First-principles data

## chalcopyrite AlAgTe2
PBE+D3(BJ) results
volume of the unit cell (16 atoms): 489.0 Å³

## MoIr2Ga (space group P4/mmm)
r²SCAN results
volume of the unit cell (4 atoms): 57.30 Å³

## AgRbCsCl7 (space group I-4m2)
PBEsol results
volume of the unit cell (20 atoms): 583.8 Å³

## B3AlN4 (space group P-43m)
PBEsol results
volume of the unit cell: 55.73 Å³
number of formula units Z: 1
volume per atom: 6.967 Å³

## FrAsTeO6 (space group P312)
r²SCAN results
volume of the unit cell (Z = 1): 154.7 Å³

## hexagonal NbB2
PBE results
volume of the unit cell: 27.85 Å³
number of atoms in the cell: 3

## IrMn3 (space group P63/mmc)
PBE results
volume of the unit cell: 93.41 Å³
number of atoms in the cell: 8

## FeTi2ScO6 (space group R3)
PBEsol results
volume of the unit cell (hexagonal axes): 314.5 Å³
number of atoms in the cell: 30